Computed values

Calculations on V_F-mediated O_F diffusion in fluorite-type CaF2 (charge state 0) with HSE06 (remark: this method missed its lab check) yield an activation energy for 3D migration of 1.03 eV. Calculations on Sr3UZr2N6 (#12) with r²SCAN (remark: without LO-TO splitting) yield a top zone-centre optical mode of 555 1/cm. Calculations on K3TaSe3Te (#36) with HSE06 yield a cell volume per atom of 35.3 Å³ per atom. With HSE06, we obtain for CsNaPtCl6 (#149) a calculated VBM–CBM gap of 3.65 eV.